Ba<sub>4</sub>GaSi<sub>3</sub> [Pmm2]
functional: r²SCAN
incompressibility: 31 GPa

trigonal Si<sub>3</sub>N<sub>4</sub>(10-10) on a cubic GaAs(110) substrate
functional: r²SCAN+rVV10 with HSE06 band edges
E<sub>v</sub>(Si<sub>3</sub>N<sub>4</sub>) - E<sub>v</sub>(GaAs): -1.75 eV
E<sub>c</sub>(Si<sub>3</sub>N<sub>4</sub>) - E<sub>c</sub>(GaAs): 3.08 eV